Calculated properties

Compound; Symmetry; System; Theory; Remark; E_vac − E_CBM [eV]
AgInO(SO4); C2/c; (110) surface, ending in O over AgOS, from the bulk band edges; HSE; -; 4.69
rhombohedral BaNi2As2O8 (0001); R-3, no. 148; outermost layer a half-occupied layer of Ba, subsurface O, from the bulk band edges; r2SCAN+U; -; 1.41
trigonal Zn2SrP2 (10-11); P-3m1, no. 164; outermost layer Zn, subsurface P, from the bulk band edges; HSE; -; 2.43
tetragonal YPS4 (112); I41/acd, no. 142; outermost layer S, subsurface a half-occupied layer of S and S, from the bulk band edges; r²SCAN; -; 4.22
K2MgH4; I4/mmm; (001) surface, 6.7 Å film; BEEF-vdW; -; 1.46
hexagonal SrLiP (11-20); P-6m2, no. 187; d_slab = 8.5 Å; r2SCAN+D4+SOC; -; 2.20
VCl3; -; 2D sheet; r2SCAN+rVV10; -; 6.10
cubic Mg4P6ON12 (100); I-43m, no. 217; outermost layer a half-occupied layer of P, subsurface Mg2N4, from the bulk band edges; r²SCAN; -; 2.13
monoclinic Cs2NaCoC6N6 (10-1); P21/c, no. 14; outermost layer N, subsurface N, C and C, from the bulk band edges; r²SCAN; -; 2.61
A-type Dy2O3 (01-11); -; outermost layer O, subsurface Dy, from the bulk band edges; r²SCAN; 4f levels left out; 1.04
cubic KH (110); Fm-3m, no. 225; outermost layer a half-occupied layer of KH, subsurface KH, from the bulk band edges; HSE; -; 0.10
tetragonal Zn2BaP2 (001); I4/mmm, no. 139; outermost layer a half-occupied layer of Ba, subsurface P, from the bulk band edges; r²SCAN; The ionisation energy lies outside the usual range, so it may be wrong; 1.01